Simulation summary

Task: estimate the GGA-PBEsol result for Si2GeC (P-4m2).
Answer: cell volume V (Z = 1) 59.44 Å³ and volume per atom 14.86 Å³

Task: estimate the PET-OMat-S (machine-learned potential) result for rhombohedral lanthanum(III) selenide (No. 167).
Answer: cell volume V (hexagonal axes) 1015 Å³ and number of atoms in the cell 30

Q: What does r2SCAN+D4 give for Y2BiS3Cl3 (Pmmn)?
A: The volume of the conventional unit cell (18 atoms) is 491.9 Å³.

Task: estimate the MACE-MPA-0 (machine-learned potential) result for BaSr2Ru3O9 (P4/mmm).
Answer: conventional cell volume (15 atoms) 193.2 Å³ and volume per atom 12.88 Å³

Q: What does GGA-PBEsol give for trigonal ordered Li$_{0.5}$Na$_{0.5}$AgSe (No. 164)?
A: The unit cell volume (6 atoms) is 119.6 Å³.

Task: estimate the GGA-PBEsol result for tetragonal LaPdAuSn$_{2}$ (No. 129).
Answer: unit cell volume 228.3 Å³ and number of atoms in the cell 10

Task: estimate the r²SCAN result for pyrite-type SiN$_{2}$.
Answer: unit cell volume (12 atoms) 87.48 Å³ and volume per atom 7.290 Å³

Q: What does HSE give for orthorhombic Cs$_{4}$AgBr$_{3}$ (No. 65)?
A: The unit cell volume (Z = 2) is 828.2 Å³.

Task: estimate the GGA-PBE result for rhombohedral Al$_{2}$CS (No. 160).
Answer: unit-cell volume (hexagonal axes, Z = 3) 188.7 Å³

Q: What does MACE-MPA-0 (machine-learned potential) give for orthorhombic ScVTa$_{2}$O$_{8}$ (No. 44)?
A: The cell volume V (Z = 2) is 285.5 Å³ and the volume per atom is 11.89 Å³.

Task: estimate the r²SCAN result for Mg6RhIr2 (P-3m1).
Answer: unit cell volume 147.0 Å³, number of formula units Z 1 and volume per atom 16.33 Å³

Task: estimate the PET-OMat-S (machine-learned potential) result for tetragonal Pt$_{4}$NiCu$_{3}$ (No. 123).
Answer: conventional cell volume (Z = 1) 109.5 Å³